First-principles data

## Al3Co2Ti (P4/mmm, tetragonal)
vdW-DF-cx results
unit cell volume: 76.96 Å³
number of atoms in the cell: 6